When MgPd2ZnAl2 in P-3m1 is calculated with DFT-r2SCAN, the V_zz(Mg) is 0.37 ×10²¹ V/m², the EFG asymmetry parameter η at the Mg site is 0.00, the Mg quadrupolar coupling constant C_Q (absolute value) is 1.77 MHz, the highest Mg NQR frequency is 0.532 MHz, the V_zz(Pd) is 0.18 ×10²¹ V/m² and the EFG asymmetry parameter η at the Pd site is 0.00.

When Cd1 K2 Sb2 in C2/m, monoclinic is calculated with r2SCAN+rVV10, the V_zz(Cd) is -7.15 ×10²¹ V/m² and the EFG asymmetry parameter η at the Cd site is 0.07.

We ran r2SCAN+rVV10 on cesium hexabromoniobate(V) (CsNbBr6) in C2/c, monoclinic and found that its V_zz(Cs) is -0.46 ×10²¹ V/m², its EFG asymmetry parameter η at the Cs site is 0.04, its Cs quadrupolar coupling constant C_Q (absolute value) is 0.038 MHz, its highest Cs NQR frequency is 0.008 MHz, its V_zz(Nb) is -0.49 ×10²¹ V/m² and its EFG asymmetry parameter η at the Nb site is 0.78.

We ran DFT-r2SCAN on Sc6Pd5Sn in Cmmm and found that its V_zz(Sn) is 1.92 ×10²¹ V/m² and its EFG asymmetry parameter η at the Sn site is 0.03.

When Ge3 Li1 Sr2 in Fddd, orthorhombic is calculated with DFT-r2SCAN, the V_zz(Li) is 0.21 ×10²¹ V/m², the EFG asymmetry parameter η at the Li site is 0.05, the Li quadrupolar coupling constant C_Q (absolute value) is 0.201 MHz and the highest Li NQR frequency is 0.101 MHz.

We ran DFT-r2SCAN on Mg2 Si2 Sr1 in P21/m, monoclinic and found that its V_zz(Sr) is 3.26 ×10²¹ V/m², its EFG asymmetry parameter η at the Sr site is 0.03, its Sr quadrupolar coupling constant C_Q (absolute value) is 24.1 MHz and its highest Sr NQR frequency is 4.01 MHz.

We ran r2SCAN+rVV10 on As1 Se3 Si1 in R-3, rhombohedral and found that its V_zz(As) is -7.48 ×10²¹ V/m², its EFG asymmetry parameter η at the As site is 0.00, its As quadrupolar coupling constant C_Q (absolute value) is 56.3 MHz, its highest As NQR frequency is 28.1 MHz, its V_zz(Si) is -3.25 ×10²¹ V/m² and its EFG asymmetry parameter η at the Si site is 0.00.

We ran DFT-r2SCAN on La2 Pd2 Rh1 in Amm2, orthorhombic and found that its V_zz(Rh) is -11.2 ×10²¹ V/m² and its EFG asymmetry parameter η at the Rh site is 0.58.

When Cd1 Cl4 Cu2 in P-42m, tetragonal is calculated with DFT-r2SCAN, the V_zz(Cl) is -8.69 ×10²¹ V/m², the EFG asymmetry parameter η at the Cl site is 0.50, the Cl quadrupolar coupling constant C_Q (absolute value) is 17.2 MHz and the highest Cl NQR frequency is 8.93 MHz.

We ran DFT-r2SCAN on Ga2 Ta1 Zn1 in I-4m2, tetragonal and found that its V_zz(Ta) is -9.30 ×10²¹ V/m², its EFG asymmetry parameter η at the Ta site is 0.00, its Ta quadrupolar coupling constant C_Q (absolute value) is 713 MHz, its highest Ta NQR frequency is 153 MHz, its V_zz(Zn) is -2.82 ×10²¹ V/m² and its EFG asymmetry parameter η at the Zn site is 0.00.

We ran r2SCAN+rVV10 on Al1 Cs3 Sb2 in Ibam, orthorhombic and found that its V_zz(Al) is -0.21 ×10²¹ V/m², its EFG asymmetry parameter η at the Al site is 0.53, its Al quadrupolar coupling constant C_Q (absolute value) is 0.750 MHz, its highest Al NQR frequency is 0.215 MHz, its V_zz(Sb) is -18.4 ×10²¹ V/m² and its EFG asymmetry parameter η at the Sb site is 0.31.

We ran r2SCAN+U+rVV10 on cesium vanadium trichloride (CsVCl3) in P63/mmc, hexagonal and found that its V_zz(Cs) is 3.14 ×10²¹ V/m², its EFG asymmetry parameter η at the Cs site is 0.00, its Cs quadrupolar coupling constant C_Q (absolute value) is 0.260 MHz, its highest Cs NQR frequency is 0.056 MHz, its V_zz(V) is -0.29 ×10²¹ V/m² and its EFG asymmetry parameter η at the V site is 0.00.

When Y3Mg2Zn in P4/mmm is calculated with DFT-r2SCAN, the V_zz(Mg) is 0.01 ×10²¹ V/m², the V_zz(Zn) is -0.58 ×10²¹ V/m², the EFG asymmetry parameter η at the Zn site is 0.00, the Zn quadrupolar coupling constant C_Q (absolute value) is 1.72 MHz and the highest Zn NQR frequency is 0.517 MHz.

When Ir2 La2 Sn1 in C2/c, monoclinic is calculated with DFT-r2SCAN, the V_zz(La) is -11.1 ×10²¹ V/m², the EFG asymmetry parameter η at the La site is 0.99, the La quadrupolar coupling constant C_Q (absolute value) is 55.2 MHz, the highest La NQR frequency is 10.6 MHz, the V_zz(Sn) is 5.51 ×10²¹ V/m² and the EFG asymmetry parameter η at the Sn site is 0.34.

When As1 Mn2 Pd9 in P4/mmm, tetragonal is calculated with DFT-r2SCAN, the V_zz(Mn) is 0.27 ×10²¹ V/m², the EFG asymmetry parameter η at the Mn site is 0.00, the Mn quadrupolar coupling constant C_Q (absolute value) is 2.13 MHz, the highest Mn NQR frequency is 0.638 MHz, the V_zz(As) is 1.12 ×10²¹ V/m² and the EFG asymmetry parameter η at the As site is 0.00.

We ran DFT-r2SCAN on La1 Pd3 Se4 in Pm-3n, cubic and found that its V_zz(La) is 0.00 ×10²¹ V/m², its V_zz(Se) is -27.3 ×10²¹ V/m² and its EFG asymmetry parameter η at the Se site is 0.00.

We ran r2SCAN+rVV10 on As1 H9 N2 O4 in P21/c, monoclinic and found that its V_zz(As) is 7.24 ×10²¹ V/m², its EFG asymmetry parameter η at the As site is 0.23, its As quadrupolar coupling constant C_Q (absolute value) is 54.4 MHz and its highest As NQR frequency is 27.5 MHz.

When Co6 Mo1 Nb1 in P-6m2, hexagonal is calculated with DFT-r2SCAN, the V_zz(Nb) is -2.00 ×10²¹ V/m², the EFG asymmetry parameter η at the Nb site is 0.00, the Nb quadrupolar coupling constant C_Q (absolute value) is 15.5 MHz, the highest Nb NQR frequency is 2.58 MHz, the V_zz(Mo) is -2.15 ×10²¹ V/m² and the EFG asymmetry parameter η at the Mo site is 0.00.

When NiCu3 in P4/mmm is calculated with DFT-r2SCAN, the V_zz(Ni) is -1.36 ×10²¹ V/m², the EFG asymmetry parameter η at the Ni site is 0.00, the Ni quadrupolar coupling constant C_Q (absolute value) is 5.32 MHz and the highest Ni NQR frequency is 2.66 MHz.

When Ag1 F6 In1 Sr1 in P42nm, tetragonal is calculated with DFT-r2SCAN, the V_zz(In) is 4.17 ×10²¹ V/m², the EFG asymmetry parameter η at the In site is 0.47, the In quadrupolar coupling constant C_Q (absolute value) is 77.9 MHz and the highest In NQR frequency is 12.7 MHz.

We ran r2SCAN+rVV10 on stannite-type Cu2MnGeTe4 and found that its V_zz(Te) is 45.4 ×10²¹ V/m² and its EFG asymmetry parameter η at the Te site is 0.04.

When ordered Cs3AuI1.5Cl0.5 in C2/m, monoclinic is calculated with r2SCAN+rVV10, the V_zz(Cl) is -0.27 ×10²¹ V/m², the EFG asymmetry parameter η at the Cl site is 0.26, the Cl quadrupolar coupling constant C_Q (absolute value) is 0.535 MHz and the highest Cl NQR frequency is 0.271 MHz.

We ran DFT-r2SCAN on MgAu2Ge in P21/m and found that its V_zz(Mg) is 0.91 ×10²¹ V/m², its EFG asymmetry parameter η at the Mg site is 0.66, its Mg quadrupolar coupling constant C_Q (absolute value) is 4.39 MHz, its highest Mg NQR frequency is 1.23 MHz, its V_zz(Ge) is 6.02 ×10²¹ V/m² and its EFG asymmetry parameter η at the Ge site is 0.31.

When Mg4 Pd4 Y3 in Immm, orthorhombic is calculated with DFT-r2SCAN, the V_zz(Mg) is -0.80 ×10²¹ V/m², the EFG asymmetry parameter η at the Mg site is 0.52, the Mg quadrupolar coupling constant C_Q (absolute value) is 3.85 MHz and the highest Mg NQR frequency is 1.10 MHz.

When Br1 Po1 Sc1 in Pmmn, orthorhombic is calculated with r2SCAN+rVV10, the V_zz(Sc) is 2.02 ×10²¹ V/m², the EFG asymmetry parameter η at the Sc site is 0.02, the Sc quadrupolar coupling constant C_Q (absolute value) is 10.8 MHz, the highest Sc NQR frequency is 2.30 MHz, the V_zz(Po) is 9.51 ×10²¹ V/m² and the EFG asymmetry parameter η at the Po site is 0.75.

When Li5 O4 Sb1 in P21/m, monoclinic is calculated with DFT-r2SCAN, the V_zz(Sb) is -35.4 ×10²¹ V/m², the EFG asymmetry parameter η at the Sb site is 0.21, the Sb quadrupolar coupling constant C_Q (absolute value) is 465 MHz and the highest Sb NQR frequency is 138 MHz.

When Ba2 Ge2 O1 S6 Zn1 in P-421m, tetragonal is calculated with DFT-r2SCAN, the V_zz(Ba) is 2.42 ×10²¹ V/m², the EFG asymmetry parameter η at the Ba site is 0.99, the Ba quadrupolar coupling constant C_Q (absolute value) is 13.8 MHz, the highest Ba NQR frequency is 7.96 MHz, the V_zz(Zn) is 0.28 ×10²¹ V/m² and the EFG asymmetry parameter η at the Zn site is 0.00.

When Al4 La1 Pd2 Si1 in P4/nmm, tetragonal is calculated with DFT-r2SCAN, the V_zz(La) is 12.6 ×10²¹ V/m², the EFG asymmetry parameter η at the La site is 0.00, the La quadrupolar coupling constant C_Q (absolute value) is 62.5 MHz, the highest La NQR frequency is 13.4 MHz, the V_zz(Al) is 1.67 ×10²¹ V/m² and the EFG asymmetry parameter η at the Al site is 0.48.

We ran DFT-r2SCAN on Au4 Ba7 Rh1 in Cm, monoclinic and found that its V_zz(Rh) is -2.74 ×10²¹ V/m² and its EFG asymmetry parameter η at the Rh site is 0.95.

When Hf5 Nb1 Rh4 in P4/mmm, tetragonal is calculated with DFT-r2SCAN, the V_zz(Nb) is 11.0 ×10²¹ V/m², the EFG asymmetry parameter η at the Nb site is 0.00, the Nb quadrupolar coupling constant C_Q (absolute value) is 85.4 MHz and the highest Nb NQR frequency is 14.2 MHz.

We ran r2SCAN+rVV10 on Cs1 Gd1 Hg1 S3 in Cmcm, orthorhombic and found that its V_zz(Cs) is 6.73 ×10²¹ V/m², its EFG asymmetry parameter η at the Cs site is 0.00, its Cs quadrupolar coupling constant C_Q (absolute value) is 0.558 MHz, its highest Cs NQR frequency is 0.120 MHz, its V_zz(Gd) is 6.92 ×10²¹ V/m² and its EFG asymmetry parameter η at the Gd site is 0.49.

When Cu5 Zn4 in I4/mmm, tetragonal is calculated with DFT-r2SCAN, the V_zz(Zn) is 0.60 ×10²¹ V/m², the EFG asymmetry parameter η at the Zn site is 0.76, the Zn quadrupolar coupling constant C_Q (absolute value) is 1.77 MHz and the highest Zn NQR frequency is 0.487 MHz.